DFT results

At the MACE-MPA-0 (machine-learned potential) level, ZnO ((0001) in-plane biaxial strain of -1%) shows a strain-induced change in total energy of 1.691 meV per atom and an average in-plane stress (tensile positive) of -2.203 GPa.

According to r2SCANh, AgK₂F₆ in C2/m, No. 12 has a calculated band gap of 1.65 eV.